Crystal, Space group, Theory, Remark, Result
orthorhombic BeCd2O3, "Cmc2_1, no. 36", r²SCAN+SOC, "The undoped crystal's own electrons and holes change the coefficient by 10 μV/K or more up to 10¹⁸ per cm³ at 900 K, and the second set's often at heavier doping and lower temperature too. Those values hang on the gap, and on giving electrons and holes the same relaxation time. r2SCAN usually makes a gap too narrow. HSE06 gives these bands a gap of 2.15 eV", intrinsic S at 900 K -460 μV K⁻¹
monoclinic BiSb3Te6, "Cm, no. 8", HSE06+SOC, -, intrinsic S at 300 K 32 μV K⁻¹; intrinsic S at 600 K 39 μV K⁻¹; intrinsic S at 900 K 31 μV K⁻¹
orthorhombic Ba2LiSi3, "Fddd, no. 70", HSE06+SOC, -, intrinsic S at 300 K -310 μV K⁻¹; intrinsic S at 600 K -96 μV K⁻¹
triclinic Ba4N4Zr, "P-1, no. 2", r²SCAN+SOC, "The undoped crystal's own electrons and holes change the coefficient by 10 μV/K or more up to 10¹⁸ per cm³ at 900 K, and the second set's often at heavier doping and lower temperature too. Those values hang on the gap, and on giving electrons and holes the same relaxation time. r2SCAN usually makes a gap too narrow", "thermopower S (undoped, best-conducting direction, 600 K) -556 μV K⁻¹; thermopower S (undoped, best-conducting direction, 900 K) -687 μV K⁻¹; thermoelectric power of the undoped crystal along its second-best conducting axis at 600 K -834 μV K⁻¹; thermoelectric power of the undoped crystal along its second-best conducting axis at 900 K -389 μV K⁻¹; zero-doping Seebeck coefficient at 600 K in the third most conductive principal direction 460 μV K⁻¹; zero-doping Seebeck coefficient at 900 K in the third most conductive principal direction 99 μV K⁻¹"
orthorhombic SiTe, "Cmc2_1, no. 36", HSE06+SOC, -, "undoped a-axis Seebeck coefficient at 600 K -596 μV K⁻¹; undoped a-axis Seebeck coefficient at 900 K -402 μV K⁻¹; thermopower S (undoped, b direction, 600 K) -344 μV K⁻¹; thermopower S (undoped, b direction, 900 K) -216 μV K⁻¹; thermopower S (undoped, c direction, 600 K) -310 μV K⁻¹; thermopower S (undoped, c direction, 900 K) -217 μV K⁻¹"
monoclinic Ba2S6ScTa, "P2_1/c, no. 14", r²SCAN+SOC, "The undoped crystal's own electrons and holes change the coefficient by 10 μV/K or more up to 10¹⁹ per cm³ at 900 K, and the second set's often at heavier doping and lower temperature too. Those values, of which some even have their sign reversed, hang on the gap, and on giving electrons and holes the same relaxation time. r2SCAN usually makes a gap too narrow. HSE06 gives these bands a gap of 1.47 eV", "thermopower S (undoped, best-conducting direction, 600 K) -613 μV K⁻¹; thermopower S (undoped, best-conducting direction, 900 K) -448 μV K⁻¹; thermoelectric power of the undoped crystal along its second-best conducting axis at 600 K -630 μV K⁻¹; thermoelectric power of the undoped crystal along its second-best conducting axis at 900 K -449 μV K⁻¹; zero-doping Seebeck coefficient at 600 K in the third most conductive principal direction -580 μV K⁻¹; zero-doping Seebeck coefficient at 900 K in the third most conductive principal direction -428 μV K⁻¹"
orthorhombic ordered Ba0.5Sr1.5Sn, "Pmc2_1, no. 26", r²SCAN+SOC, "The undoped crystal's own electrons and holes change the coefficient by 10 μV/K or more up to 10¹⁹ per cm³ at 600 K and up to 10²⁰ at 900 K, and the second set's often at heavier doping and lower temperature too. Those values, of which some even have their sign reversed, hang on the gap, and on giving electrons and holes the same relaxation time. r2SCAN usually makes a gap too narrow", intrinsic S at 300 K -307 μV K⁻¹; intrinsic S at 600 K -221 μV K⁻¹; intrinsic S at 900 K -195 μV K⁻¹
rhombohedral CdInPS, "R3m, no. 160", HSE06+SOC, -, intrinsic S at 900 K -542 μV K⁻¹
Cu3POSe3, Cm, r²SCAN+SOC, "The undoped crystal's own electrons and holes change the coefficient by 10 μV/K or more up to 10¹⁸ per cm³ at 600 K and up to 10¹⁹ at 900 K, and the second set's often at heavier doping and lower temperature too. Those values, of which some even have their sign reversed, hang on the gap, and on giving electrons and holes the same relaxation time. r2SCAN usually makes a gap too narrow. HSE06 gives these bands a gap of 1.28 eV", intrinsic S at 300 K -373 μV K⁻¹; intrinsic S at 600 K -212 μV K⁻¹; intrinsic S at 900 K -158 μV K⁻¹
orthorhombic Ba5In4S7Te4, "Imm2, no. 44", r²SCAN+SOC, -, undoped a-axis Seebeck coefficient at 900 K -830 μV K⁻¹
orthorhombic AgBa2Si3, "Fddd, no. 70", r²SCAN+SOC, "The undoped crystal's own electrons and holes change the coefficient by 10 μV/K or more up to 10¹⁹ per cm³ at 300 K, up to 10²⁰ at 600 K and up to 10²¹ at 900 K, and the second set's often at heavier doping and lower temperature too. Those values, of which some even have their sign reversed, hang on the gap, and on giving electrons and holes the same relaxation time. r2SCAN usually makes a gap too narrow", "undoped a-axis Seebeck coefficient at 600 K -105 μV K⁻¹; undoped a-axis Seebeck coefficient at 900 K -118 μV K⁻¹; thermopower S (undoped, b direction, 300 K) -87 μV K⁻¹; thermopower S (undoped, b direction, 600 K) -74 μV K⁻¹; thermopower S (undoped, b direction, 900 K) -76 μV K⁻¹"
rhombohedral CuIn4S8Sb, "R3m, no. 160", HSE06+SOC, -, "undoped a-axis Seebeck coefficient at 300 K -345 μV K⁻¹; undoped a-axis Seebeck coefficient at 600 K -170 μV K⁻¹; undoped a-axis Seebeck coefficient at 900 K -122 μV K⁻¹; thermopower S (undoped, c direction, 300 K) -360 μV K⁻¹; thermopower S (undoped, c direction, 600 K) -181 μV K⁻¹; thermopower S (undoped, c direction, 900 K) -133 μV K⁻¹"
tetragonal ordered Mg0.4Cd0.6Te0.2S0.8, "I-4m2, no. 119", r²SCAN+SOC, -, "undoped a-axis Seebeck coefficient at 900 K -191 μV K⁻¹; thermopower S (undoped, c direction, 900 K) -796 μV K⁻¹"
monoclinic AgScSrTe3, "P2_1/m, no. 11", r²SCAN+SOC, "The undoped crystal's own electrons and holes change the coefficient by 10 μV/K or more up to 10¹⁸ per cm³ at 600 K and up to 10¹⁹ at 900 K, and the second set's often at heavier doping and lower temperature too. Those values hang on the gap, and on giving electrons and holes the same relaxation time. r2SCAN usually makes a gap too narrow. HSE06 gives these bands a gap of 0.81 eV", "thermopower S (undoped, best-conducting direction, 300 K) 170 μV K⁻¹; thermoelectric power of the undoped crystal along its second-best conducting axis at 300 K -160 μV K⁻¹; thermoelectric power of the undoped crystal along its second-best conducting axis at 600 K -110 μV K⁻¹; thermoelectric power of the undoped crystal along its second-best conducting axis at 900 K -79 μV K⁻¹"
hexagonal HoInMg, "P-62m, no. 189", r²SCAN+SOC, "The undoped crystal's own electrons and holes change the coefficient by 10 μV/K or more up to 10²⁰ per cm³ at 300 K, up to 10²¹ at 600 K and up to 10²¹ at 900 K, and the second set's often at heavier doping and lower temperature too. Those values, of which some even have their sign reversed, hang on the overlap, and on giving electrons and holes the same relaxation time. r2SCAN can close a real gap. In the DFT code and without spin-orbit coupling, HSE06 gives these bands no gap", intrinsic S at 300 K -14 μV K⁻¹; intrinsic S at 600 K -26 μV K⁻¹; intrinsic S at 900 K -28 μV K⁻¹
Sc2Ir5SiB2, P4/mbm, r²SCAN+SOC, "The undoped crystal's own electrons and holes change the coefficient by 10 μV/K or more up to 10²¹ per cm³ at 300 K, up to 10²¹ at 600 K and up to 10²¹ at 900 K, and the second set's often at heavier doping and lower temperature too. Those values, of which some even have their sign reversed, hang on the overlap, and on giving electrons and holes the same relaxation time. r2SCAN can close a real gap. HSE06 gives these bands no gap", intrinsic S at 300 K -20 μV K⁻¹; intrinsic S at 600 K -38 μV K⁻¹; intrinsic S at 900 K -53 μV K⁻¹
hexagonal GaMgTm, "P-62m, no. 189", r²SCAN+SOC, "The undoped crystal's own electrons and holes change the coefficient by 10 μV/K or more up to 10²⁰ per cm³ at 300 K, up to 10²¹ at 600 K and up to 10²¹ at 900 K, and the second set's often at heavier doping and lower temperature too. Those values, of which some even have their sign reversed, hang on the overlap, and on giving electrons and holes the same relaxation time. r2SCAN can close a real gap. In the DFT code and without spin-orbit coupling, HSE06 gives these bands no gap", intrinsic S at 300 K -18 μV K⁻¹; intrinsic S at 600 K -34 μV K⁻¹; intrinsic S at 900 K -38 μV K⁻¹
tetragonal O6Rh2Te, "P4_2/mnm, no. 136", HSE06+SOC, -, intrinsic S at 900 K -697 μV K⁻¹
Cu4In3AlSe8, P1, r²SCAN+SOC, "The undoped crystal's own electrons and holes change the coefficient by 10 μV/K or more up to 10¹⁹ per cm³ at 600 K and up to 10²⁰ at 900 K, and the second set's often at heavier doping and lower temperature too. Those values, of which some even have their sign reversed, hang on the gap, and on giving electrons and holes the same relaxation time. r2SCAN usually makes a gap too narrow. HSE06 gives these bands a gap of 1.01 eV", "thermopower S (undoped, best-conducting direction, 300 K) -408 μV K⁻¹; thermopower S (undoped, best-conducting direction, 600 K) -202 μV K⁻¹; thermopower S (undoped, best-conducting direction, 900 K) -142 μV K⁻¹; thermoelectric power of the undoped crystal along its second-best conducting axis at 300 K -428 μV K⁻¹; thermoelectric power of the undoped crystal along its second-best conducting axis at 600 K -211 μV K⁻¹; thermoelectric power of the undoped crystal along its second-best conducting axis at 900 K -152 μV K⁻¹"
monoclinic ordered MgSnAs0.5P1.5, "C2, no. 5", r²SCAN+SOC, -, intrinsic S at 900 K -391 μV K⁻¹
AgVTeO6, P-31c, r²SCAN+SOC, "The undoped crystal's own electrons and holes change the coefficient by 10 μV/K or more up to 10¹⁹ per cm³ at 300 K, up to 10²⁰ at 600 K and up to 10²¹ at 900 K, and the second set's often at heavier doping and lower temperature too. Those values, of which some even have their sign reversed, hang on the gap, and on giving electrons and holes the same relaxation time. r2SCAN usually makes a gap too narrow. HSE06 gives these bands a gap of 1.08 eV", "undoped a-axis Seebeck coefficient at 300 K -157 μV K⁻¹; undoped a-axis Seebeck coefficient at 600 K -130 μV K⁻¹; undoped a-axis Seebeck coefficient at 900 K -119 μV K⁻¹; thermopower S (undoped, c direction, 300 K) 392 μV K⁻¹; thermopower S (undoped, c direction, 600 K) 333 μV K⁻¹; thermopower S (undoped, c direction, 900 K) 312 μV K⁻¹"
orthorhombic Ba3Li4Sb4, "Immm, no. 71", HSE06+SOC, -, intrinsic S at 300 K -14 μV K⁻¹; intrinsic S at 600 K -5 μV K⁻¹; intrinsic S at 900 K -7 μV K⁻¹
stannite-type Cu2SiTe4Zn, -, r²SCAN+SOC, "The undoped crystal's own electrons and holes change the coefficient by 10 μV/K or more up to 10¹⁹ per cm³ at 600 K and up to 10¹⁹ at 900 K, and the second set's often at heavier doping and lower temperature too. Those values, of which some even have their sign reversed, hang on the gap, and on giving electrons and holes the same relaxation time. r2SCAN usually makes a gap too narrow. HSE06 gives these bands a gap of 0.84 eV", "undoped a-axis Seebeck coefficient at 300 K -214 μV K⁻¹; undoped a-axis Seebeck coefficient at 600 K -142 μV K⁻¹; undoped a-axis Seebeck coefficient at 900 K -107 μV K⁻¹; thermopower S (undoped, c direction, 300 K) -121 μV K⁻¹; thermopower S (undoped, c direction, 600 K) -52 μV K⁻¹; thermopower S (undoped, c direction, 900 K) -20 μV K⁻¹"
orthorhombic Au2S4SnSr, "I222, no. 23", r²SCAN+SOC, "The undoped crystal's own electrons and holes change the coefficient by 10 μV/K or more up to 10¹⁸ per cm³ at 900 K, and the second set's often at heavier doping and lower temperature too. Those values hang on the gap, and on giving electrons and holes the same relaxation time. r2SCAN usually makes a gap too narrow. HSE06 gives these bands a gap of 1.50 eV", "undoped a-axis Seebeck coefficient at 600 K -644 μV K⁻¹; undoped a-axis Seebeck coefficient at 900 K -409 μV K⁻¹; thermopower S (undoped, b direction, 600 K) -164 μV K⁻¹; thermopower S (undoped, b direction, 900 K) -72 μV K⁻¹; thermopower S (undoped, c direction, 600 K) 289 μV K⁻¹; thermopower S (undoped, c direction, 900 K) 264 μV K⁻¹"